Simulation summary

| Formula | Symmetry | System | Method | Remark | Result |
|---|---|---|---|---|---|
| SnTaZr | P4/nmm | - | r2SCAN meta-GGA | - | calculated bandgap 0.00 eV |
| OScZn | I4/mmm | - | r2SCAN meta-GGA | - | ΔHf -1.97 eV/atom |
| CaGa4O7(111) slab | C2/c | terminated by Ca over Ga, from the bulk band edges | HSE06 hybrid DFT | - | surface ionization energy 7.82 eV |
| LaSi3 | P63/mmc | - | r2SCAN meta-GGA | - | unscreened Drude plasma frequency ħω_p 6.34 eV; minimum principal-axis bare plasma energy ħω_p,min 3.95 eV; lowest plasmon excitation energy 14.37 eV; plasmonic figure of merit −ε′/ε″ at 633 nm 0.02; total solar absorptance of an opaque surface 36 %; VLT (10 nm film) 16 % |
| Y6Zn23P | Fm-3m | - | r2SCAN meta-GGA | - | distance between nearest zinc atoms 2.59 Å; shortest Y–P bond length 2.70 Å |
| C14H10O8 | C2/c | - | r2SCAN+rVV10 | - | average net Bader charge per C atom 0.47 e; average net Bader charge per H atom 0.30 e; average net Bader charge per O atom -1.19 e |
| AlInRaTe4 | I222 | uniaxially strained by +1.2% along [100] | r2SCAN meta-GGA | - | lowest optical-branch frequency at the BZ center (negative for an imaginary mode) 25.52 cm-1 |
| cinnabar-type mercury telluride | - | - | r2SCAN+rVV10 and r2SCAN | signs depend on the cell's orientation | d11 coefficient 39.0 pC/N; d14 coefficient -81.9 pC/N |
| Mg2Ge0.743Si0.257 | Fm-3m | random alloy | r2SCAN meta-GGA | - | mixing energy 0.0 meV per atom; interaction parameter of mixing Ω_mix 0.000 eV per shared site; mass density 2.84 g/cm^3; relative volume deviation from Vegard's law 0.0 % |
| Li2ZnCl4 | Pnma | - | r2SCAN meta-GGA | - | energy above hull (E_hull) 0.0 meV per atom; cohesive energy (E_coh) 3.18 eV/atom; mass density 2.57 g/cm^3 |
| S3SrTe | P21/m | - | r2SCAN+rVV10 | - | me* (DOS) 0.29 mₑ; Nc at 300 K 4e+18 cm⁻³; energy offset of the second conduction band from the first 0.83 eV; hole eff. mass 0.75 mₑ; effective hole mass for density of states calculations 1.0 mₑ; effective density of states in the valence band at 300 K 2.6e+19 cm⁻³ |
| nickel selenate | Pmn21 | - | r2SCAN+U | - | K/G 1.75; longitudinal speed of sound 5.63 km/s; transverse sound velocity 3.21 km/s; average sound speed v_avg 3.57 km/s; Debye temperature TD 471 K; glass limit of κ_lat 1.3 W m-1 K-1 |
| F24Fe2MnPb8 | P21/c | - | r2SCAN+U | - | saturation magnetization 0.11 T |
| Pd3S8 | R-3 | - | r2SCAN meta-GGA | - | minimum over directions of the phonon-limited resistivity ρ at 300 K (r2SCAN, with SOC correction if any) 41.78 μΩ cm |
| Be5Mg6O24Si6Zn | P1 | - | r2SCAN meta-GGA | - | proportion of the positive part of the thermal expansion coefficient α at 300 K cancelled by phonons with Grüneisen parameter γ < 0, from the r2SCAN functional 36 %; orientationally averaged coefficient of linear thermal expansion αL at 300 K from fully quasiharmonic r²SCAN calculations 2.2 ×10⁻⁶ K⁻¹; r2SCAN thermoelastic relaxation strength Δ at 300 K 0.76 parts per thousand |
| Ga3NbO14Ra3Si2 | P321 | - | r2SCAN meta-GGA | - | calculated minimum direct band gap 4.06 eV; calculated Eg^SOC 3.94 eV |